Simulation summary

When the (110) face of Fe2AlGe (Fm-3m) is calculated with BEEF-vdW, on RPBE's structures, the H adsorption energy (BEEF-vdW) is -0.40 eV, the N adsorption energy (BEEF-vdW) is -0.86 eV and the E_ads(H) − E_ads(N) (BEEF-vdW) is 0.46 eV.